When NiAs-type niobium monosulfide (NbS) (space group P6_3/mmc) is calculated with PBEsol+DMFT, the electronic heat capacity coefficient γ is 3.616 mJ/(mol K²).

When monoclinic La6Pt3C (space group P2_1/c) is calculated with r2SCAN, the energy above hull is 55 meV/atom, the cohesive energy is 5.63 eV/atom, the states at Fermi level is 0.85 per eV per atom, the unenhanced Sommerfeld coefficient is 20.0 mJ/(mol K²), the density is 8.47 g/cm³ and the formation energy with spin-orbit coupling is -0.791 eV/atom.

When Tl2Ti(IO3)6 (space group R-3) is calculated with r2SCAN, the vibrational entropy (50 K) is 111 J/(mol K), the vibrational entropy (100 K) is 267 J/(mol K), the vibrational entropy (200 K) is 524 J/(mol K), the vibrational entropy (298 K) is 718 J/(mol K), the vibrational entropy (600 K) is 1129 J/(mol K) and the vibrational entropy (1000 K) is 1455 J/(mol K).

When Ba2CuOsO6 (space group I4/mmm) is calculated with r2SCAN, the vibrational entropy (50 K) is 25 J/(mol K), the vibrational entropy (100 K) is 80 J/(mol K), the vibrational entropy (200 K) is 182 J/(mol K), the vibrational entropy (298 K) is 260 J/(mol K), the vibrational entropy (600 K) is 419 J/(mol K) and the vibrational entropy (1000 K) is 543 J/(mol K).

When Heusler HfCo2Sn is calculated with PBEsol+DMFT, the electronic heat capacity coefficient γ is 22.252 mJ/(mol K²).

When MgNi5Zn4 (space group P4/mmm) is calculated with r2SCAN, the energy above hull is 24 meV/atom, the cohesive energy is 3.30 eV/atom, the states at Fermi level is 0.30 per eV per atom, the unenhanced Sommerfeld coefficient is 7.0 mJ/(mol K²) and the density is 8.04 g/cm³.

We ran r2SCAN on tetragonal Sr2Ag5Zn2 (space group P4/mmm) and found that its energy above hull is 100 meV/atom, its cohesive energy is 2.46 eV/atom, its states at Fermi level is 0.37 per eV per atom, its unenhanced Sommerfeld coefficient is 7.92 mJ/(mol K²) and its density is 7.08 g/cm³.

When monoclinic EuGd2Te4 (space group P2/m) is calculated with r2SCAN+rVV10, the energy above hull is 15 meV/atom, the cohesive energy is 4.72 eV/atom, the states at Fermi level is 0.19 per eV per atom, the unenhanced Sommerfeld coefficient is 3.08 mJ/(mol K²), the density is 6.49 g/cm³ and the formation energy with spin-orbit coupling is -1.719 eV/atom.

When trigonal Ca3Se2Te (space group P-3m1) is calculated with PBEsol, the heat capacity at constant pressure at 300 K is 146.34 J/(mol K), the entropy at 298.15 K is 221.64 J/(mol K), the long-wavelength refractive index (mean over directions) is 2.506 and the birefringence (extraordinary less ordinary index) is -0.018.

We ran r2SCAN on Ba3SSe2 (space group Immm) and found that its lowest optical phonon at the zone centre (negative if imaginary) is 68.16 cm⁻¹, its mean linear thermal expansion coefficient at 300 K is 13.03 10⁻⁶/K, its mean Grüneisen parameter at 300 K is 1.395, its heat capacity at constant pressure at 300 K is 148.38 J/(mol K) and its entropy at 298.15 K is 262.86 J/(mol K).

We ran r2SCAN on orthorhombic MnCu14Au (space group Amm2) and found that its energy above hull is 51 meV/atom, its cohesive energy is 3.82 eV/atom, its states at Fermi level is 0.30 per eV per atom, its unenhanced Sommerfeld coefficient is 11.2 mJ/(mol K²), its density is 9.77 g/cm³ and its formation energy with spin-orbit coupling is 0.004 eV/atom.

We ran r2SCAN on orthorhombic La2Co2AlC (space group Immm) and found that its vibrational entropy (50 K) is 24.0 J/(mol K), its vibrational entropy (100 K) is 69.6 J/(mol K), its vibrational entropy (200 K) is 141.6 J/(mol K), its vibrational entropy (298 K) is 192.0 J/(mol K), its vibrational entropy (600 K) is 289.2 J/(mol K) and its vibrational entropy (1000 K) is 363.6 J/(mol K).

When hexagonal Y6RuSn2 (space group P-62m) is calculated with r2SCAN, the energy above hull is 44 meV/atom, the cohesive energy is 4.77 eV/atom, the states at Fermi level is 0.47 per eV per atom, the unenhanced Sommerfeld coefficient is 9.90 mJ/(mol K²), the density is 5.81 g/cm³ and the formation energy with spin-orbit coupling is -0.598 eV/atom.

We ran r2SCAN+U on cubic cesium hexafluoronickelate(IV) (Cs2NiF6) (space group Fm-3m) and found that its isochoric heat capacity (50 K) is 70.2 J/(mol K), its isochoric heat capacity (100 K) is 110.7 J/(mol K), its isochoric heat capacity (200 K) is 162.0 J/(mol K), its isochoric heat capacity (298 K) is 188.1 J/(mol K), its isochoric heat capacity (600 K) is 213.3 J/(mol K) and its isochoric heat capacity (1000 K) is 220.5 J/(mol K).

We ran r2SCAN+rVV10 on trigonal Mg2Al2Se5 (space group P-3m1) and found that its isochoric heat capacity (50 K) is 59.4 J/(mol K), its isochoric heat capacity (100 K) is 127.8 J/(mol K), its isochoric heat capacity (200 K) is 186.3 J/(mol K), its isochoric heat capacity (298 K) is 205.2 J/(mol K), its isochoric heat capacity (600 K) is 219.6 J/(mol K) and its isochoric heat capacity (1000 K) is 222.3 J/(mol K).

We ran PBEsol+DMFT on tetragonal TaFeGa5 (space group P4/mmm) and found that its electronic heat capacity coefficient γ is 9.639 mJ/(mol K²).

When tetragonal Sr2Ag3Zn4Ga (space group P-4m2) is calculated with r2SCAN, the energy above hull is 53 meV/atom, the cohesive energy is 2.33 eV/atom, the states at Fermi level is 0.46 per eV per atom, the unenhanced Sommerfeld coefficient is 10.9 mJ/(mol K²) and the density is 6.44 g/cm³.

When trigonal BaMg2SbBi (space group P3m1) is calculated with PBEsol, the lowest optical phonon at the zone centre (negative if imaginary) is 59.56 cm⁻¹, the mean linear thermal expansion coefficient at 300 K is 13.94 10⁻⁶/K, the thermal expansion coefficient across the c axis at 300 K is 12.19 10⁻⁶/K, the thermal expansion coefficient along the c axis at 300 K is 17.43 10⁻⁶/K, the mean Grüneisen parameter at 300 K is 1.275 and the heat capacity at constant pressure at 300 K is 121.75 J/(mol K).

When tetragonal TiIrPt2 (space group P4/mmm) is calculated with PBEsol+DMFT, the electronic heat capacity coefficient γ is 5.812 mJ/(mol K²).

When VF5 (space group P212121) is calculated with r2SCAN+rVV10, the isochoric heat capacity (50 K) is 27.0 J/(mol K), the isochoric heat capacity (100 K) is 58.2 J/(mol K), the isochoric heat capacity (200 K) is 96.0 J/(mol K), the isochoric heat capacity (298 K) is 115.8 J/(mol K), the isochoric heat capacity (600 K) is 138.6 J/(mol K) and the isochoric heat capacity (1000 K) is 145.2 J/(mol K).

We ran PBEsol+DMFT on L10 titanium aluminide (TiAl) and found that its electronic heat capacity coefficient γ is 5.840 mJ/(mol K²).

We ran r2SCAN on NiRuRhIr (space group R3m) and found that its energy above hull is 68 meV/atom, its cohesive energy is 5.84 eV/atom, its states at Fermi level is 1.20 per eV per atom, its unenhanced Sommerfeld coefficient is 11.28 mJ/(mol K²), its density is 14.33 g/cm³ and its formation energy with spin-orbit coupling is 0.033 eV/atom.

We ran r2SCAN on orthorhombic TaV2W3Mo6 (space group Cmmm) and found that its energy above hull is 54 meV/atom, its cohesive energy is 6.32 eV/atom, its states at Fermi level is 0.41 per eV per atom, its unenhanced Sommerfeld coefficient is 11.5 mJ/(mol K²), its density is 12.6 g/cm³ and its formation energy with spin-orbit coupling is -0.066 eV/atom.

When monoclinic Hg4Br (space group C2/m) is calculated with r2SCAN+rVV10, the cohesive energy is 1.07 eV/atom, the states at Fermi level is 0.23 per eV per atom, the unenhanced Sommerfeld coefficient is 2.65 mJ/(mol K²), the density is 10.87 g/cm³ and the formation energy with spin-orbit coupling is -0.167 eV/atom.

When triclinic Ag2CrCl6 (space group P-1) is calculated with r2SCAN+U+rVV10, the energy above hull is 34 meV/atom, the states at Fermi level is 0.28 per eV per atom, the unenhanced Sommerfeld coefficient is 5.94 mJ/(mol K²) and the density is 3.89 g/cm³.

When tetragonal CaV2Ga4 (space group I4/mmm) is calculated with r2SCAN, the energy above hull is 0.0 meV/atom, the cohesive energy is 3.69 eV/atom, the states at Fermi level is 0.19 per eV per atom, the unenhanced Sommerfeld coefficient is 3.08 mJ/(mol K²) and the density is 5.94 g/cm³.

We ran r2SCAN on monoclinic K3Gd(BH4)6 (space group P2_1/c) and found that its isochoric heat capacity (50 K) is 99 J/(mol K), its isochoric heat capacity (100 K) is 197 J/(mol K), its isochoric heat capacity (200 K) is 306 J/(mol K), its isochoric heat capacity (298 K) is 374 J/(mol K), its isochoric heat capacity (600 K) is 537 J/(mol K) and its isochoric heat capacity (1000 K) is 670 J/(mol K).

We ran r2SCAN on hexagonal Ca3(BO3)As (space group P6_3/mmc) and found that its vibrational entropy (50 K) is 11.2 J/(mol K), its vibrational entropy (100 K) is 48.8 J/(mol K), its vibrational entropy (200 K) is 123.2 J/(mol K), its vibrational entropy (298 K) is 180.0 J/(mol K), its vibrational entropy (600 K) is 296.8 J/(mol K) and its vibrational entropy (1000 K) is 392.0 J/(mol K).

When tetragonal MgCo2In (space group P4/mmm) is calculated with PBEsol+DMFT, the electronic heat capacity coefficient γ is 9.068 mJ/(mol K²).

When Mn3GaN (space group P4/mmm) is calculated with PBEsol+DMFT (remark: not the ground state), the electronic heat capacity coefficient γ is 64.45 mJ/(mol K²).

We ran r2SCAN+rVV10 on monoclinic Rb3BAs2 (space group C2/c) and found that its vibrational entropy (50 K) is 62.4 J/(mol K), its vibrational entropy (100 K) is 130.8 J/(mol K), its vibrational entropy (200 K) is 215.4 J/(mol K), its vibrational entropy (298 K) is 268.8 J/(mol K), its vibrational entropy (600 K) is 367.8 J/(mol K) and its vibrational entropy (1000 K) is 442.8 J/(mol K).

We ran r2SCAN on orthorhombic Ti3Pd2Al (space group Cmmm) and found that its energy above hull is 41 meV/atom, its cohesive energy is 4.84 eV/atom, its states at Fermi level is 0.75 per eV per atom, its unenhanced Sommerfeld coefficient is 10.62 mJ/(mol K²) and its density is 6.79 g/cm³.